Q: What does DFT (r2SCAN) give for the yttrium iridium indium silicide Y3IrIn3Si2 (space group P-62m)?
A: The ρλ product along the least favorable axis is 41.5 ×10⁻¹⁶ Ω m².

Task: estimate the r2SCAN+rVV10 result for In3Se (space group R-3m).
Answer: ρλ product along the least favorable axis 15.3 ×10⁻¹⁶ Ω m²

Q: What does DFT (r2SCAN) give for Zr3Ru4Al intermetallic (space group R-3m)?
A: The ρλ product along the least favorable axis is 17.4 ×10⁻¹⁶ Ω m².

Q: What does r2SCAN+rVV10 give for Ba8RhAg2 intermetallic (space group C2/m)?
A: The ρλ product along the least favorable axis is 75.0 ×10⁻¹⁶ Ω m² and the transport spin polarization Pt is 10 %.

Q: What does DFT (r2SCAN) give for Pd4Au4Bi (space group I4/mmm)?
A: The ρλ product along the least favorable axis is 20.4 ×10⁻¹⁶ Ω m².

Q: What does DFT (r2SCAN) give for Zr2Rh3Zn2 intermetallic (space group C2/m)?
A: The ρλ product along the least favorable axis is 19.1 ×10⁻¹⁶ Ω m².

Task: estimate the DFT (r2SCAN) result for La4In intermetallic (space group I4/m).
Answer: ρλ product along the least favorable axis 21.6 ×10⁻¹⁶ Ω m²

Task: estimate the DFT (r2SCAN) result for Li3NdBi2 intermetallic (space group P-3m1).
Answer: ρλ product along the least favorable axis 740 ×10⁻¹⁶ Ω m²

Task: estimate the DFT (r2SCAN) result for BaMg12Au6 intermetallic (space group R-3m).
Answer: ρλ product along the least favorable axis 19.3 ×10⁻¹⁶ Ω m²

Q: What does DFT (r2SCAN) give for Ni9CuZn2 intermetallic (space group P4/mmm)?
A: The ρλ product along the least favorable axis is 9.20 ×10⁻¹⁶ Ω m² and the transport spin polarization Pt is 46 %.

Q: What does DFT (r2SCAN) give for Sc3ZrC2Te2 (space group P3m1)?
A: The ρλ product along the least favorable axis is 164 ×10⁻¹⁶ Ω m².

Q: What does DFT (r2SCAN) give for Zr2Ti2N3 (space group C2/m)?
A: The ρλ product along the least favorable axis is 18.3 ×10⁻¹⁶ Ω m².

Q: What does DFT (r2SCAN) give for the strontium platinum zinc silicide SrPtZnSi2 (space group I-4m2)?
A: The ρλ product along the least favorable axis is 15.9 ×10⁻¹⁶ Ω m².

Q: What does DFT (r2SCAN) give for La10Ga3Bi3 (space group P-62m)?
A: The ρλ product along the least favorable axis is 69.9 ×10⁻¹⁶ Ω m².

Q: What does DFT (r2SCAN) give for Zn3In5 intermetallic (space group P-1)?
A: The ρλ product along the least favorable axis is 18.3 ×10⁻¹⁶ Ω m².

Task: estimate the DFT (r2SCAN) result for Zn3Ga13 intermetallic (space group Cm).
Answer: ρλ product along the least favorable axis 9.01 ×10⁻¹⁶ Ω m²

Task: estimate the DFT (r2SCAN) result for the zirconium titanium gold nitride Zr2Ti4Au3N3 (space group C2/c).
Answer: ρλ product along the least favorable axis 46.9 ×10⁻¹⁶ Ω m²

Task: estimate the DFT (r2SCAN) result for the cerium nickel copper silicide Ce2Ni3CuSi4 (space group P-4m2).
Answer: ρλ product along the least favorable axis 33.1 ×10⁻¹⁶ Ω m²

Q: What does DFT (r2SCAN) give for TaCo5 intermetallic (space group Cmmm)?
A: The ρλ product along the least favorable axis is 26.1 ×10⁻¹⁶ Ω m² and the transport spin polarization Pt is 3 %.

Q: What does DFT (r2SCAN) give for the scandium copper carbide Sc8CuC4 (space group I4/m)?
A: The ρλ product along the least favorable axis is 113 ×10⁻¹⁶ Ω m².

Task: estimate the DFT (r2SCAN) result for Zr4GaAsN2 (space group P-6m2).
Answer: ρλ product along the least favorable axis 37.1 ×10⁻¹⁶ Ω m²

Q: What does DFT (r2SCAN) give for SrSn2 (space group P63mc)?
A: The ρλ product along the least favorable axis is 254 ×10⁻¹⁶ Ω m².

Task: estimate the DFT (r2SCAN) result for the strontium iridium zinc silicide Sr2Ir3ZnSi4 (space group P-4m2).
Answer: ρλ product along the least favorable axis 30.3 ×10⁻¹⁶ Ω m²

Task: estimate the DFT (r2SCAN) result for Zr3SiN (space group Cmcm).
Answer: ρλ product along the least favorable axis 36.7 ×10⁻¹⁶ Ω m²